DFT results

Task: estimate the r2SCAN+U result for trigonal V3Zn2O8 in P31c.
Answer: cell volume V (Z = 2) 274.6 Å³ and volume per atom 10.56 Å³